When NaSrP in P4/nmm, No. 129 is calculated with r2SCAN meta-GGA, the static permittivity behind the polarons is 16.0.